DFT results

Ho3PS2 (Immm)
functional: r2SCAN, with independent particles
imaginary part of the film's refractive index at 365 nm: 0.75
thin-film refractive index (n) at λ = 365 nm: 2.40